When Cd_Ga (5-fold site) in LaAu4Ga3 [P4/mmm] (1 in 12) is calculated with HSE06, the density of states within about 0.4 eV of the Fermi level is 0.377 states/eV per atom.
When NbVMoAl [Ama2] is calculated with v2-sregTM (remark: doubtful: the average over energy may be far from the value at the Fermi level itself, and can even change the other way), the density of states within about 0.4 eV of the Fermi level is 1.118 states/eV per atom.
We ran HSE06 on Mg_In in Au6In [P4/mmm] (1 in 4) (remark: doubtful: the k-mesh, or the interpolation on it, may be too coarse) and found that its density of states within about 0.4 eV of the Fermi level is 0.256 states/eV per atom.
When Sc6WSi7 [C2] (middle pair) is calculated with PBEsol (remark: doubtful: the average over energy may be far from the value at the Fermi level itself, and can even change the other way), the density of states within about 0.4 eV of the Fermi level is 0.517 states/eV per atom.
When CsKAgF5 [Pmmm] is calculated with LDA, the density of states within about 0.4 eV of the Fermi level is 0.402 states/eV per atom, the shear modulus (Hill average) is 10.93 GPa, the Young's modulus (Hill average) is 29.28 GPa, the highest zone-centre vibration of the computed cell is 547.1 cm⁻¹, the Poisson's ratio (Hill average) is 0.339 and the longitudinal speed of sound in a polycrystal is 3.218 km/s.
When Cd_Pd (site 2 of 3) in Zr3Pd5 [P4/mmm] (1 in 20) is calculated with r²SCAN+SOC, the density of states within about 0.4 eV of the Fermi level is 0.571 states/eV per atom.
When Cr2GaC MAX phase [P63/mmc] is calculated with r2SCAN, the density of states within about 0.4 eV of the Fermi level is 0.821 states/eV per atom.
We ran optB86b-vdW on a neutral Ca vacancy in Ca2Ir3Si [R-3m] (24-atom cell) and found that its density of states within about 0.4 eV of the Fermi level is 0.781 states/eV per atom.
When O_S (site 2 of 3) in Cr5S8 [C2/m] (1 in 16) is calculated with PBEsol (remark: not the ground state), the density of states within about 0.4 eV of the Fermi level is 0.466 states/eV per atom, the spin polarisation near the Fermi level is 67.34 %, the net spin moment of the cell is 27.87 μB and the largest spin moment on one atom is 2.743 μB.
We ran HSE06 on ordered HgSi0.75Ge0.25Te [P3m1] and found that its density of states within about 0.4 eV of the Fermi level is 0.275 states/eV per atom.
We ran r2SCAN on LaAg5 [F-43m] and found that its density of states within about 0.4 eV of the Fermi level is 0.488 states/eV per atom.
When Ta3PdZn2 [P4/mmm] is calculated with vdW-DF2, the density of states within about 0.4 eV of the Fermi level is 0.959 states/eV per atom.